LDA run on InAuAsCl (space group P3m1, trigonal) finished: volume of the conventional unit cell = 109.0 Å³, number of formula units Z = 1, volume per atom = 27.26 Å³